According to BEEF-vdW, Pt2Pd5(001) surface (C2/m) (18.2 Å thick film) (remark: doubtful: it includes the strain energy of another functional's geometry) has a surface energy per unit area of 1.6 J/m².